First-principles data

| Formula | Symmetry | Method | Remark | Result |
|---|---|---|---|---|
| ZnCsSb | R3m | r²SCAN | - | cell volume V (hexagonal axes) 341.6 Å³; number of formula units Z 3 |
| Ge4Si3C | Pm | SG4 | - | cell volume V 146.4 Å³; number of formula units Z 1 |
| GaSrSb | P3m1 | revTPSS | - | cell volume V 86.93 Å³; number of formula units Z 1 |
| AlCuTe2 | R-3m | PBEsol | - | cell volume V (hexagonal axes, 12 atoms) 260.8 Å³; volume per atom 21.73 Å³ |
| SnCdSTe | P4/mmm | PBEsol | - | cell volume V 102.6 Å³; number of formula units Z 1; volume per atom 25.64 Å³ |
| CoTa3 | P4/mmm | EAM (force field) | - | cell volume V (Z = 1) 64.77 Å³ |
| NbMo | Pm-3m | optB88-vdW | - | cell volume V (Z = 1) 33.58 Å³; volume per atom 16.79 Å³ |
| Ta2WFe | P4/mmm | LDA | - | cell volume V 59.60 Å³; number of formula units Z 1 |
| HfCoLa2O6 | Fm-3m | CHGNet 0.3.0 (machine-learned potential) | not the ground state | cell volume V (Z = 4) 529.8 Å³; volume per atom 13.24 Å³ |
| H8PNF2 | F-43m | SevenNet-0+D3(BJ) (machine-learned potential) | - | cell volume V 312.8 Å³; number of atoms in the cell 48 |
| AlZn2NaS4 | I-42m | r²SCAN | - | cell volume V 337.0 Å³; number of formula units Z 2 |
| WHfSi4 | F222 | MS2 | - | cell volume V 348.7 Å³; number of atoms in the cell 24; volume per atom 14.53 Å³ |
| Co3Si | Fm-3m | PET-OMat-S (machine-learned potential) | - | cell volume V 172.7 Å³; number of atoms in the cell 16 |
| Pt2Co3Fe2 | C2/m | PET-OMat-S (machine-learned potential) | - | cell volume V (Z = 2) 165.1 Å³ |
| Fe2RbF6 | Imma | PBE | - | cell volume V 586.8 Å³; number of atoms in the cell 36 |
| Sn2PbCdTe4 | P2/m | PBEsol | - | cell volume V 244.9 Å³; number of formula units Z 1; volume per atom 30.61 Å³ |
| HgTlCsSe2 | Pmc21 | r2SCAN+rVV10 | - | cell volume V 329.9 Å³; number of formula units Z 2 |
| BaThAs2 | P63/mmc | r²SCAN | - | cell volume V 255.1 Å³; number of atoms in the cell 8 |
| Sn4Se5S3 | Cm | PBE | - | cell volume V (24 atoms) 642.5 Å³ |
| Pd4Ru2Sc3Zr3 | I4/mmm | rVV10 | - | cell volume V (24 atoms) 439.7 Å³ |
| Cs2H2SSe | P-1 | PET-OMat-S (machine-learned potential) | - | cell volume V 409.7 Å³; number of atoms in the cell 12 |
| CaNbO4H | Cm | r²SCAN | - | cell volume V (Z = 2) 178.1 Å³; volume per atom 12.72 Å³ |
| Bi4Cd3Sb2 | P-1 | r2SCAN+rVV10 | - | cell volume V 526.5 Å³; number of atoms in the cell 18 |
| Rh3Cu | Pm-3m | PBE | - | cell volume V (Z = 1) 55.13 Å³ |